DFT results

compound	symmetry	method	result
AgPd3Ba2Sb4	#115	r2SCAN+rVV10	elastic shear modulus 28.4 GPa; modulus of elasticity 76.0 GPa; transverse contraction ratio 0.34; D_calc 8.00 g/cm^3; bulk modulus under hydrostatic loading 77.3 GPa; A^U 0.10
PtNi5Mg3	#166	r2SCAN meta-GGA	elastic shear modulus 65 GPa; modulus of elasticity 169 GPa
Nb3Mo5	Im-3m	r2SCAN meta-GGA	elastic shear modulus 97 GPa; modulus of elasticity 256 GPa
Ni6Nb7	#166	r2SCAN meta-GGA	elastic shear modulus 93.0 GPa; modulus of elasticity 243 GPa; transverse contraction ratio 0.31; D_calc 8.95 g/cm^3; bulk modulus under hydrostatic loading 208 GPa; A^U 0.10
CuRh2	#164	r2SCAN meta-GGA	elastic shear modulus 110 GPa; modulus of elasticity 286 GPa; transverse contraction ratio 0.30; D_calc 11.3 g/cm^3; bulk modulus under hydrostatic loading 235 GPa; A^U 0.76
Cu2InGaS4	I-42m	r2SCAN+rVV10	elastic shear modulus 32 GPa; modulus of elasticity 85 GPa
Co4KP3	#123	r2SCAN meta-GGA	elastic shear modulus 59 GPa; modulus of elasticity 142 GPa
Sn6Rh4Ba	#121	r2SCAN meta-GGA	elastic shear modulus 54.0 GPa; modulus of elasticity 139 GPa; transverse contraction ratio 0.28; D_calc 8.63 g/cm^3; bulk modulus under hydrostatic loading 106 GPa; A^U 0.78
HfNi2Si2	P4/nmm	r2SCAN meta-GGA	elastic shear modulus 70.7 GPa; modulus of elasticity 189 GPa; transverse contraction ratio 0.34; D_calc 8.80 g/cm^3; bulk modulus under hydrostatic loading 192 GPa; A^U 1.5
CoYbGe2	#63	r2SCAN meta-GGA	elastic shear modulus 33.4 GPa; modulus of elasticity 90.3 GPa; transverse contraction ratio 0.35; D_calc 8.94 g/cm^3; bulk modulus under hydrostatic loading 98.9 GPa; A^U 0.70
MoNb5Ag4O15F5	#1	r2SCAN+rVV10	elastic shear modulus 33 GPa; modulus of elasticity 86 GPa
Fe2La2Ge2N	#12	r2SCAN meta-GGA	elastic shear modulus 44.2 GPa; modulus of elasticity 113 GPa; transverse contraction ratio 0.28; D_calc 6.86 g/cm^3; bulk modulus under hydrostatic loading 81.0 GPa; A^U 2.0